Computed values

TaTi2C3 (Immm), slab: large
functional: DFT-r2SCAN
adsorption energy of H by r2SCAN: -0.17 eV